DFT results

Mn3Na2O7 (P-1) | PBE+U | magnetic moment per formula unit: 9.0 μB
Cd2FeClBr5 (P3m1) | DFT (LDA) (remark: another spin order may be lower) | magnetic moment per formula unit: 4.00 μB
VTi3O8 (Cm) | rev-vdW-DF2+U (remark: another spin order may be lower) | magnetic moment per formula unit: 1.00 μB
FeO2I (C2/m) | hybrid DFT (HSE06) | magnetic moment per formula unit: 0.33 μB
Li5TaO5 (I-4) | DFT (r2SCAN) | magnetic moment per formula unit: 0.00 μB
Pt4Ni2Co3 (C2/m) | DFT (r2SCAN) | magnetic moment per formula unit: 9.1 μB
CrCd2Ge2 (Imm2) | BLYP (remark: another spin order may be lower) | magnetic moment per formula unit: 3.98 μB
CuPtPd6 (Fm-3m) | DFT (r2SCAN) (remark: the magnetic order is undecided) | magnetic moment per formula unit: 0.78 μB